Computed values

## Ba$_{3}$GeTe$_{4}$ [Pmn2$_{1}$, No. 31]
r2SCAN+SOC results
energy separation of the spin-split valence bands: 95 meV
valence-band linear Rashba/Dresselhaus spin-splitting coefficient: 0.96 eV Å
CB spin splitting: 0.00 meV

## Cs$_{2}$SiBrCl$_{5}$ [I4mm, No. 107]
r2SCAN+SOC results
energy separation of the spin-split valence bands: 0.00 meV
CB spin splitting: 0.00 meV

## Cs$_{3}$B$_{3}$O$_{4}$(OH)$_{4}$·2H$_{2}$O [Cmc2$_{1}$, No. 36]
r2SCAN+SOC results
energy separation of the spin-split valence bands: 0.00 meV
CB spin splitting: 0.00 meV

## rubidium triborate (RbB$_{3}$O$_{5}$) [P2$_{1}$2$_{1}$2$_{1}$, No. 19]
r2SCAN+SOC results
energy separation of the spin-split valence bands: 6 meV
CB spin splitting: 0.00 meV

## potassium strontium tantalum oxide KSr$_{2}$Ta$_{3}$O$_{10}$ [P4/mmm, No. 123]
r2SCAN+SOC results
energy separation of the spin-split valence bands: 0.00 meV
valence-band linear Rashba/Dresselhaus spin-splitting coefficient: 0.00 eV Å
CB spin splitting: 0.00 meV
spin-splitting strength α in the conduction band: 0.00 eV Å

## calcium telluride CaTe$_{2}$ [Pa$\bar{3}$, No. 205]
r2SCAN+SOC results
energy separation of the spin-split valence bands: 0.00 meV
valence-band linear Rashba/Dresselhaus spin-splitting coefficient: 0.00 eV Å
CB spin splitting: 0.00 meV
spin-splitting strength α in the conduction band: 0.00 eV Å

## K2YNpO6 [Fm-3m]
r2SCAN+SOC results
energy separation of the spin-split valence bands: 0.00 meV
valence-band linear Rashba/Dresselhaus spin-splitting coefficient: 0.00 eV Å
CB spin splitting: 0.00 meV
spin-splitting strength α in the conduction band: 0.00 eV Å

## cesium copper scandium iodide Cs$_{2}$CuScI$_{6}$ [Fm$\bar{3}$m, No. 225]
r2SCAN+SOC results
energy separation of the spin-split valence bands: 0.00 meV
valence-band linear Rashba/Dresselhaus spin-splitting coefficient: 0.00 eV Å
CB spin splitting: 0.00 meV
spin-splitting strength α in the conduction band: 0.00 eV Å

## ThK$_{2}$Br$_{6}$ [P2$_{1}$/c]
r2SCAN+SOC results
energy separation of the spin-split valence bands: 0.00 meV
valence-band linear Rashba/Dresselhaus spin-splitting coefficient: 0.00 eV Å
CB spin splitting: 0.00 meV
spin-splitting strength α in the conduction band: 0.00 eV Å

## Na5LaW4O16 [I41/a]
r2SCAN+SOC results
energy separation of the spin-split valence bands: 0.00 meV
valence-band linear Rashba/Dresselhaus spin-splitting coefficient: 0.00 eV Å
CB spin splitting: 0.00 meV
spin-splitting strength α in the conduction band: 0.00 eV Å

## Rb4SeS [R-3m]
r2SCAN+SOC results
energy separation of the spin-split valence bands: 0.00 meV
valence-band linear Rashba/Dresselhaus spin-splitting coefficient: 0.00 eV Å
CB spin splitting: 0.00 meV
spin-splitting strength α in the conduction band: 0.00 eV Å

## C$_{22}$H$_{18}$O$_{6}$ [C2, No. 5]
r2SCAN+SOC results
energy separation of the spin-split valence bands: 0.00 meV
CB spin splitting: 0.00 meV

## Au$_{3}$SbS$_{3}$ [R3c, No. 161]
r2SCAN+SOC results
energy separation of the spin-split valence bands: 6 meV
valence-band linear Rashba/Dresselhaus spin-splitting coefficient: 0.18 eV Å
CB spin splitting: 49 meV

## ThTl$_{2}$Br$_{4}$Cl$_{2}$ [C2/m, No. 12]
r2SCAN+SOC results
energy separation of the spin-split valence bands: 0.00 meV
valence-band linear Rashba/Dresselhaus spin-splitting coefficient: 0.00 eV Å
CB spin splitting: 0.00 meV
spin-splitting strength α in the conduction band: 0.00 eV Å

## C19H16N4S [P-1]
r2SCAN+SOC results
energy separation of the spin-split valence bands: 0.00 meV
valence-band linear Rashba/Dresselhaus spin-splitting coefficient: 0.00 eV Å
CB spin splitting: 0.00 meV
spin-splitting strength α in the conduction band: 0.00 eV Å

## CaBeSi2O6 [C2/c]
r2SCAN+SOC results
energy separation of the spin-split valence bands: 0.00 meV
valence-band linear Rashba/Dresselhaus spin-splitting coefficient: 0.00 eV Å
CB spin splitting: 0.00 meV
spin-splitting strength α in the conduction band: 0.00 eV Å

## rubidium bisulfate (RbHSO$_{4}$) [P2$_{1}$/c, No. 14]
r2SCAN+SOC results
energy separation of the spin-split valence bands: 0.00 meV
valence-band linear Rashba/Dresselhaus spin-splitting coefficient: 0.00 eV Å
CB spin splitting: 0.00 meV
spin-splitting strength α in the conduction band: 0.00 eV Å